Simulation summary

Within r2SCAN+rVV10, BiUO4 (#166) is found to have a magnetization M of 0.17 μ_B/atom.
CuAuF5 (C2/c) was studied in PBE, where its magnetization M equals 0.00 μ_B/atom.